C₂₄H₁₆Cl₄I₂N₄O₄Ru₂ in P1̄ was studied in r²SCAN+rVV10, where its density of states effective mass for electrons equals 6.2 m₀, its N_c at 300 K equals 3.9e+20 per cm³, its energy difference between the first and second conduction bands equals 0.01 eV, its effective mass of holes equals 16 m₀, its hole DOS effective mass equals 12 m₀ and its N_V (300 K) equals 1e+21 per cm³.